Simulation summary

Ca$_{2}$BiO$_{2}$(AsO$_{4}$) (Cmc2$_{1}$), electron carriers by r2SCAN with spin–orbit coupling -> Seebeck coefficient at 300 K (doping 1e+18 per cm³) -572 μV/K, Seebeck coefficient at 300 K (doping 1e+19 per cm³) -375 μV/K, Seebeck coefficient at 300 K (doping 1e+20 per cm³) -190 μV/K, Seebeck coefficient at 300 K (doping 1e+21 per cm³) -40 μV/K
BaSr$_{2}$As$_{4}$ (Fdd2) by r2SCAN+rVV10 -> nearest neighbours (As–As) 2.45 Å, nearest neighbours (Sr–As) 3.16 Å, nearest neighbours (Ba–As) 3.27 Å
MgZn$_{2}$Te$_{3}$ (Cc) by r2SCAN+rVV10 -> volume 29.8 Å³/atom
CsB$_{3}$H$_{8}$ (Cmcm) by DFT-r2SCAN -> elastic constant (C11) 21.6 GPa, elastic constant (C12) 4.3 GPa, elastic constant (C13) 4.5 GPa, elastic constant (C22) 29.2 GPa, elastic constant (C23) 1.8 GPa, elastic constant (C33) 26.6 GPa